First-principles data

[r2SCAN] yttrium dititanate in Cmc21: frequency of the strongest IR mode = 316 cm^-1, highest infrared intensity among the vibrational modes = 1899 km/mol, sum of IR intensities = 13970 km/mol, frequency of the highest polar LO mode = 897 cm^-1
[PBEsol+U] GdFeO3-type YVO3: frequency of the strongest IR mode = 451 cm^-1, highest infrared intensity among the vibrational modes = 876 km/mol, sum of IR intensities = 4675 km/mol
[r2SCAN+U and HSE06] Sr4MnF10 in I4/m: frequency of the strongest IR mode = 210 cm^-1, highest infrared intensity among the vibrational modes = 1256 km/mol, sum of IR intensities = 3324 km/mol, frequency of the highest polar LO mode = 402 cm^-1
[r2SCAN] La2OSeF2 in R-3m: frequency of the strongest IR mode = 257 cm^-1, highest infrared intensity among the vibrational modes = 1058 km/mol, sum of IR intensities = 3233 km/mol, frequency of the highest polar LO mode = 536 cm^-1
[r2SCAN] KReO4 in I41/a: frequency of the strongest IR mode = 923 cm^-1, highest infrared intensity among the vibrational modes = 949 km/mol, sum of IR intensities = 1838 km/mol, frequency of the highest polar LO mode = 972 cm^-1
[r2SCAN+U and HSE06] AgCoInF6 in P-31c: frequency of the strongest IR mode = 360 cm^-1, highest infrared intensity among the vibrational modes = 582 km/mol, sum of IR intensities = 1732 km/mol, frequency of the highest polar LO mode = 499 cm^-1
[r2SCAN] tetragonal CsN3 in I4/mcm: frequency of the strongest IR mode = 2091 cm^-1, highest infrared intensity among the vibrational modes = 2080 km/mol, sum of IR intensities = 2263 km/mol, frequency of the highest polar LO mode = 2143 cm^-1
[r2SCAN] ZnAlON in Pca21: frequency of the strongest IR mode = 699 cm^-1, highest infrared intensity among the vibrational modes = 526 km/mol, sum of IR intensities = 2982 km/mol, frequency of the highest polar LO mode = 847 cm^-1
[r2SCAN] elpasolite Cs2NaYF6 in Fm-3m: frequency of the strongest IR mode = 391 cm^-1, highest infrared intensity among the vibrational modes = 949 km/mol, sum of IR intensities = 2021 km/mol, frequency of the highest polar LO mode = 453 cm^-1
[r2SCAN] Cu3TaTe2S2 in Cmm2: frequency of the strongest IR mode = 402 cm^-1, highest infrared intensity among the vibrational modes = 164 km/mol, sum of IR intensities = 329 km/mol, frequency of the highest polar LO mode = 413 cm^-1
[r2SCAN] CsTaB2O6 in Pmn21: frequency of the strongest IR mode = 1329 cm^-1, highest infrared intensity among the vibrational modes = 4231 km/mol, sum of IR intensities = 14437 km/mol, frequency of the highest polar LO mode = 1533 cm^-1
[PBEsol+U] Bi2Fe4O9 in Pbam: frequency of the strongest IR mode = 378 cm^-1, highest infrared intensity among the vibrational modes = 2336 km/mol, sum of IR intensities = 14889 km/mol, frequency of the highest polar LO mode = 822 cm^-1
[r2SCAN+rVV10 and r2SCAN] HfSnTe4 in Cmc21: frequency of the strongest IR mode = 155 cm^-1, highest infrared intensity among the vibrational modes = 147 km/mol, sum of IR intensities = 628 km/mol, frequency of the highest polar LO mode = 207 cm^-1
[r2SCAN+rVV10 and r2SCAN] zirconium diselenide in P63mc: frequency of the strongest IR mode = 115 cm^-1, highest infrared intensity among the vibrational modes = 1722 km/mol, sum of IR intensities = 1777 km/mol, frequency of the highest polar LO mode = 263 cm^-1
[r2SCAN] Ag3ZrF7 in Cm: frequency of the strongest IR mode = 437 cm^-1, highest infrared intensity among the vibrational modes = 549 km/mol, sum of IR intensities = 2892 km/mol, frequency of the highest polar LO mode = 554 cm^-1
[r2SCAN] LaCuSe2 in P21/c: frequency of the strongest IR mode = 152 cm^-1, highest infrared intensity among the vibrational modes = 119 km/mol, sum of IR intensities = 963 km/mol, frequency of the highest polar LO mode = 213 cm^-1